IrTi2V (#225) by r2SCAN -> unit cell volume 239.8 Å³, number of formula units Z 4, volume per atom 14.99 Å³